Computed values

* GaSSeTl [P6₃mc, hexagonal]: PET-MAD-S 1.6+D3(BJ) (machine-learned potential) bulk modulus 30 GPa
* AuInS [P2₁/c, monoclinic], V_Au defect: HSE transition level above valence band (+1/-1) 0.65 eV, transition level below conduction band (+1/-1) 0.73 eV
* Ag₅CeRa₂S₆ [C2/m, monoclinic]: r²SCAN nearest neighbours (Ag–S) 2.40 Å, nearest neighbours (Ce–S) 2.87 Å, nearest neighbours (Ra–S) 3.27 Å
* Sr3Zn3In [C2/m]: r²SCAN calculated band gap 0.0 eV